Simulation summary

r²SCAN predicts that SrCu2Cd (space group R-3m) has a unit cell volume (hexagonal axes, Z = 3) of 272.8 Å³. revPBE predicts that Ca2Ge (space group Pnma) has a unit cell volume of 349.6 Å³ and a number of atoms in the cell of 12. MACE-MPA-0+D3(BJ) (machine-learned potential) predicts that CuPt-ordered InAlP2 (space group R3m) has a unit cell volume (hexagonal axes) of 275.2 Å³ and a number of formula units Z of 3. PBEsol gives Ta3Zn (space group Pmm2) a unit cell volume of 68.06 Å³ and a number of formula units Z of 1.